Computed values

[r2SCAN+D3(BJ)] Sn₂S₃Te (Pm, #6): lowest optical phonon at the zone centre (negative if imaginary) = 65.38 cm⁻¹
[r2SCAN meta-GGA] ScIn₂Cu₃O₆ (C2/m, #12): lowest optical phonon at the zone centre (negative if imaginary) = 63.69 cm⁻¹
[PET-OMAD-S (machine-learned potential)] Sn₇Si (R3m, #160), +0.75% equibiaxial strain in (112̄0): lowest optical phonon at the zone centre (negative if imaginary) = 25.50 cm⁻¹
[HSE06 hybrid DFT] Ga3BN2P2 (P-4m2): lowest optical phonon at the zone centre (negative if imaginary) = 124.5 cm⁻¹
[r2SCAN meta-GGA] ZnY2F8 (C2/m): lowest optical phonon at the zone centre (negative if imaginary) = 107.0 cm⁻¹
[HSE06 hybrid DFT] GaAg₃Eu (I4mm, #107) (remark: doubtful: it relaxed to a cell whose proportions differ from the given one's by over 8%): lowest optical phonon at the zone centre (negative if imaginary) = 48.34 cm⁻¹
[PET-OMAD-S (machine-learned potential)] fluorite-type Sn₂Pt (Fm3̄m, #225), +2.4% equibiaxial strain in (110): lowest optical phonon at the zone centre (negative if imaginary) = 110.6 cm⁻¹
[PBE0] AuLa₃S₆ (P1̄, #2): lowest optical phonon at the zone centre (negative if imaginary) = 30.23 cm⁻¹